Formula; Symmetry; Method; Remark; LO phonon frequency at Γ [cm-1]
zinc chromite (ZnCr2O4); Fd-3m, No. 227; HSEsol; the highest of several; 736
RbClO3; R3m; revPBE; "it relaxed far from the starting structure; the highest of several in any direction"; 962